First-principles data

[rev-vdW-DF2] orthorhombic ZnPb2CdO4 (Imm2, No. 44): unit cell volume = 296.9 Å³, number of formula units Z = 2
[SevenNet-0 (machine-learned potential)] tetragonal CrNbC2 (P4/mmm, No. 123): unit-cell volume (Z = 1) = 41.28 Å³